{"formula": "rhombohedral KNbO3", "sg": "R3m", "xc": "DFT-HSE06", "unit cell volume (hexagonal axes) [Å³]": 194.5, "number of formula units Z": 3}
{"formula": "Pd4AuCuSn2", "sg": "Pmmm, no. 47", "xc": "DFT-PBEsol", "unit cell volume (Z = 1) [Å³]": 126.7, "volume per atom [Å³]": 15.83}
{"formula": "LuHO (lutetium hydride oxide)", "sg": "F-43m, no. 216", "xc": "DFT-r2SCAN", "unit cell volume (Z = 4) [Å³]": 136.0, "volume per atom [Å³]": 11.33}
{"formula": "Tl2PdClBr3", "sg": "Amm2, no. 38", "xc": "DFT-PBEsol", "unit cell volume [Å³]": 448.3, "number of formula units Z": 2}
{"formula": "MgNiGeO4", "sg": "Imma, no. 74", "xc": "r2SCAN+U", "unit cell volume [Å³]": 280.0, "number of atoms in the cell": 28, "volume per atom [Å³]": 10.00}
{"formula": "Ba3Te2O9", "sg": "R-3m", "xc": "DFT-HSE06", "unit cell volume (hexagonal axes, 42 atoms) [Å³]": 603.8}
{"formula": "Cd8Te6SeS", "sg": "F-43m, no. 216", "xc": "DFT-PBEsol", "unit cell volume [Å³]": 2058, "number of atoms in the cell": 64}
{"formula": "WAlN2", "sg": "P63/mmc, no. 194", "xc": "PET-MAD-S 1.6 (machine-learned potential)", "unit cell volume [Å³]": 74.79, "number of atoms in the cell": 8}